Simulation summary

formula	symmetry	functional	unit cell volume (Z = 1) [Å³]
LaRh	Pm-3m	DFT (r2SCAN)	45.84